First-principles data

PBEsol predicts that V6CoRh (No. 200) has a cell volume V (Z = 1) of 101.1 Å³.
r2SCAN gives Al2B (No. 10) a unit-cell volume of 924.5 Å³ and a number of formula units Z of 24.
PET-OMAD-S+D3(BJ) (machine-learned potential) predicts that ZrPt2S6 (No. 12) (remark: doubtful: it relaxed to a cell whose proportions differ from the given one's by over 8%) has a unit cell volume of 319.2 Å³, a number of atoms in the cell of 18 and a volume per atom of 17.73 Å³.
r2SCAN+rVV10 predicts that BiInSe3 (No. 160) has a cell volume V (hexagonal axes, 15 atoms) of 408.6 Å³.
r2SCAN gives RaPb(SO4)2 (No. 26) a cell volume V of 344.2 Å³, a number of atoms in the cell of 24 and a volume per atom of 14.34 Å³.
r2SCAN gives CuPt-ordered InAlP2 (R3m) a unit cell volume (hexagonal axes) of 276.4 Å³, a number of atoms in the cell of 12 and a volume per atom of 23.03 Å³.
PET-OMat-S (machine-learned potential) predicts that CdCo3O4 (No. 156) has a conventional cell volume of 107.4 Å³, a number of atoms in the cell of 8 and a volume per atom of 13.42 Å³.
PBEsol predicts that LaZnGa3 (No. 11) has a unit-cell volume of 192.3 Å³ and a number of formula units Z of 2.
HSE06 predicts that HgCd3STe3 (No. 156) has a unit cell volume (8 atoms) of 262.1 Å³.
PBE+D3(BJ) predicts that In2SeS (No. 160) has a volume of the unit cell (hexagonal axes) of 333.2 Å³ and a number of atoms in the cell of 12.
r2SCAN+rVV10 gives LaCuS2 (R-3m) a cell volume (hexagonal axes, 12 atoms) of 350.4 Å³.
r2SCAN gives Ca2NiAl4Sn2 (No. 139) a unit cell volume of 379.8 Å³ and a number of atoms in the cell of 18.
PET-MAD-S 1.6 (machine-learned potential) gives In4GaSb5 (No. 166) a unit-cell volume (hexagonal axes, 30 atoms) of 814.7 Å³.
r2SCAN+U predicts that Na2Co(NO3)4 (No. 14) has a conventional cell volume of 963.7 Å³, a number of atoms in the cell of 76 and a volume per atom of 12.68 Å³.
r2SCAN predicts that CaZn2(AsO4)2·4H2O (Pc) has a unit cell volume (Z = 2) of 542.5 Å³ and a volume per atom of 10.85 Å³.
optPBE-vdW predicts that InSe2 (No. 12) has a volume of the conventional unit cell of 332.6 Å³ and a number of atoms in the cell of 12.
r2SCAN predicts that Zr3CoNiRhAl3 (No. 174) has a unit cell volume (Z = 1) of 146.2 Å³.
PET-OMat-S (machine-learned potential) gives AgAuCu2In8 (I4/mmm) a cell volume of 560.6 Å³, a number of atoms in the cell of 24 and a volume per atom of 23.36 Å³.
r2SCAN predicts that Fe5Ge (No. 65) has a cell volume V of 145.2 Å³ and a number of formula units Z of 2.
MACE-MPA-0 (machine-learned potential) predicts that MoPt3 (No. 194) has a cell volume of 122.0 Å³, a number of atoms in the cell of 8 and a volume per atom of 15.25 Å³.
r2SCAN predicts that MoCoPt2 (No. 123) (remark: doubtful) has a volume of the unit cell of 57.32 Å³ and a number of formula units Z of 1.
r2SCAN gives Sr3Nb2As4 (No. 31) a unit-cell volume (18 atoms) of 480.8 Å³.
r2SCAN gives zinc-blende SnGe a unit cell volume of 230.3 Å³ and a number of formula units Z of 4.
PBEsol predicts that Rh3Se8 (No. 148) has a unit cell volume (hexagonal axes) of 628.6 Å³, a number of formula units Z of 3 and a volume per atom of 19.05 Å³.
r2SCAN+D3(BJ) gives Pt3SeS5 (No. 146) a volume of the unit cell (hexagonal axes, Z = 3) of 512.0 Å³.
r2SCAN gives Tl2NpF6 (No. 63) a cell volume V (36 atoms) of 626.8 Å³.
PBE predicts that Fe3PdN (Pm-3m) has a unit cell volume (5 atoms) of 57.44 Å³ and a volume per atom of 11.49 Å³.
r2SCAN gives RaPtP (P21/c) a volume of the conventional unit cell (Z = 4) of 317.4 Å³ and a volume per atom of 26.45 Å³.
TM predicts that Zn5Se2Te3 (I-4m2) has a unit cell volume of 511.6 Å³, a number of formula units Z of 2 and a volume per atom of 25.58 Å³.
MACE-MPA-0 (machine-learned potential) gives CuAl (No. 221) a volume of the conventional unit cell of 26.45 Å³, a number of formula units Z of 1 and a volume per atom of 13.23 Å³.
PBEsol predicts that HfTiZr2O2 (No. 1) has a unit-cell volume of 175.4 Å³ and a number of formula units Z of 2.
PBE+D3(BJ) predicts that Ge5SiAsP5 (No. 8) has a unit cell volume (24 atoms) of 481.9 Å³.